Simulation summary

With r²SCAN, we obtain for rhombohedral LuInB2O6 [#148] a unit cell volume (hexagonal axes, 30 atoms) of 326.4 Å³ and a volume per atom of 10.88 Å³.
With PBEsol, we obtain for orthorhombic YCa3 [#65] a unit cell volume (8 atoms) of 296.9 Å³.
Calculations on monoclinic AgCsCl4 [#15] with r²SCAN+rVV10 yield a unit cell volume (24 atoms) of 701.3 Å³.
With PBEsol, we obtain for orthorhombic Mg6SiGe3 [#38] a unit cell volume of 391.5 Å³ and a number of atoms in the cell of 20.
Calculations on Hf2S [P63/mmc] with r²SCAN yield a unit cell volume (Z = 2) of 116.1 Å³.
With r²SCAN-L, we obtain for orthorhombic AlGa2InSb3As [#38] a unit cell volume of 463.8 Å³ and a number of formula units Z of 2.
With PBEsol, we obtain for orthorhombic CuPdNi3 [#63] a unit cell volume of 229.3 Å³, a number of atoms in the cell of 20 and a volume per atom of 11.46 Å³.
Calculations on triclinic Hg2I4BrCl [#1] with rVV10 yield a unit cell volume (8 atoms) of 296.6 Å³.
Calculations on rhombohedral VHfTi2N4 [#160] with PBEsol yield a unit cell volume (hexagonal axes) of 230.9 Å³ and a number of formula units Z of 3.
Calculations on trigonal Zn2Pt2LaSr [#164] with r²SCAN yield a unit cell volume (Z = 1) of 138.3 Å³.
With r²SCAN+U, we obtain for tetragonal NbGaO4 [#109] a unit cell volume of 260.9 Å³, a number of atoms in the cell of 24 and a volume per atom of 10.87 Å³.
Calculations on trigonal Sn3Ir2Zr2Mg2Li2 [#164] with r²SCANh yield a unit cell volume of 212.0 Å³ and a number of atoms in the cell of 11.